formula & symmetry & method & rms displacement at 298 K (Bi, a) [Å] & rms displacement at 298 K (Bi, b) [Å] & rms displacement at 298 K (Bi, c) [Å] & rms displacement at 298 K (Ni, a) [Å] & rms displacement at 298 K (Ni, b) [Å] & rms displacement at 298 K (Ni, c) [Å] \\
\hline
BiNiO(AsO4) & P-1 & r2SCAN+U & 0.080 & 0.068 & 0.085 & 0.073 & 0.081 & 0.078 \\